r²SCAN+rVV10 run on Sr4BiNTe in I4mm, at 600 K finished: cubic forces at classical thermal displacements percent of harmonic = 24, four phonon percent of heat carrying phonons scattering = 21, tunnelling percent of conductivity = 15